orthorhombic KH₃Se₂O₆ (Pbcn) by r2SCAN+D3 → volume 12.8 Å³ per atom
Mn3Ni24Ge5 (R-3m) by r²SCAN → volume 11.1 Å³ per atom
orthorhombic ZrMoO₅ (P2₁2₁2₁) by r2SCAN+rVV10 → volume 13.0 Å³ per atom
orthorhombic La₃Y₂In₃ (Immm) by r²SCAN → volume 31.7 Å³ per atom
orthorhombic Ga₄PAs₂Bi (Amm2) by r2SCAN+rVV10 → volume 24.0 Å³ per atom
cubic KNaTiF₆ (F4̄3m) by r²SCAN → volume 15.5 Å³ per atom
Fr2MnBr4 (P21/m) by r2SCAN+U+rVV10 → volume 39.4 Å³ per atom
tetragonal MoIr₂Cu (I4/mmm) by optB86b-vdW → volume 14.0 Å³ per atom
orthorhombic HfPt₃Zr₄N₂ (Fmmm) by HSE06 → volume 16.7 Å³ per atom
cubic Ta₃Ir (Pm3̄n) by r²SCAN → volume 17.0 Å³ per atom
monoclinic Tl₄ZnCl₆ (Cc) by r2SCAN+rVV10 → volume 28.6 Å³ per atom
Nb3N2 (P6322) by r²SCAN → volume 12.4 Å³ per atom
NaGaS3 (P21) by r²SCAN → volume 23.1 Å³ per atom
monoclinic KBNH₅ (P2₁/c) by HSE06+D3 → volume 11.0 Å³ per atom
cubic Lu₂PtPd (Fm3̄m) by LDA → volume 18.8 Å³ per atom
rhombohedral Cu₃GeTa₃O₁₁ (R3̄c) by r2SCAN+U → volume 11.1 Å³ per atom